crystal & space group & functional & result \\
\hline
Lu$_3$PdNi$_2$ & P4/mmm & MACE-MPA-0 (machine-learned potential) & cell volume V 113.5 Å³; number of atoms in the cell 6; volume per atom 18.92 Å³ \\
Sr$_4$Ir$_4$TlCdSi$_2$ & I4mm & PBEsol & cell volume V 568.2 Å³; number of atoms in the cell 24; volume per atom 23.67 Å³ \\
AuHg & P6$_3$/mmc & r2SCAN & cell volume V 91.84 Å³; number of formula units Z 2 \\
cubic cesium germanium trichloride & Pm$\bar{3}$m & r2SCAN & cell volume V 146.1 Å³; number of atoms in the cell 5 \\
Ga8SiGe3O4 & C2 & PBEsol & cell volume V 539.2 Å³; number of atoms in the cell 32; volume per atom 16.85 Å³ \\
Zn$_2$Si$_2$P$_2$SbAs & C2 & HSE06 & cell volume V 346.4 Å³; number of formula units Z 2 \\
NiCu & Cmmm & vdW-DF-C09 & cell volume V (4 atoms) 43.47 Å³ \\
CoCu & P63/mmc & PBEsol & cell volume V (Z = 2) 43.46 Å³ \\
Y2TaNbPb2 & P-4m2 & rev-vdW-DF2 & cell volume V (6 atoms) 144.8 Å³; volume per atom 24.13 Å³ \\
Na$_2$CuO$_2$ & Immm & PET-OMat-S (machine-learned potential) & cell volume V (10 atoms) 135.2 Å³ \\
SnPbC$_2$Si$_8$ & P1 & r2SCAN & cell volume V (Z = 1) 219.9 Å³ \\
pyrite-type magnesium ditelluride & Pa$\bar{3}$ & r2SCAN & cell volume V (12 atoms) 355.7 Å³ \\
Ti$_2$TaVC$_4$ & R$\bar{3}$m & r2SCAN & cell volume V (hexagonal axes, Z = 3) 241.9 Å³ \\
CaMg$_2$Se$_3$ & P$\bar{3}$m1 & PBEsol & cell volume V 130.7 Å³; number of atoms in the cell 6 \\
KBiF4 & No. 65 & PBEsol & cell volume V (12 atoms) 244.4 Å³ \\
CrRuFeAl & F$\bar{4}$3m & TM & cell volume V (16 atoms) 192.9 Å³; volume per atom 12.05 Å³ \\
Hg$_2$Si$_2$O$_5$ & C2 & r2SCANh & cell volume V (18 atoms) 311.4 Å³; volume per atom 17.30 Å³ \\
HfNb$_2$P & Cmcm & BEEF-vdW & cell volume V (Z = 4) 279.4 Å³ \\
AlNbO$_4$ (aluminium niobate) & I$\bar{4}$m2 & PET-OMat-S+D3(BJ) (machine-learned potential) & cell volume V 140.4 Å³; number of formula units Z 2 \\
C11b NbSi2 & I4/mmm & r2SCAN & cell volume V (6 atoms) 87.91 Å³ \\
Ba2Co2As2Cl & I4/mmm & r2SCAN+rVV10 & cell volume V (14 atoms) 317.5 Å³; volume per atom 22.68 Å³ \\
HfThI$_8$ & I$\bar{4}$m2 & CAM-B3LYP+SOC & cell volume V 810.1 Å³; number of formula units Z 2 \\
Nb$_2$Pt & I4/mcm & r2SCAN & cell volume V (Z = 4) 212.6 Å³; volume per atom 17.72 Å³ \\
half-Heusler LiAuSb & - & r2SCAN & cell volume V 258.5 Å³; number of formula units Z 4 \\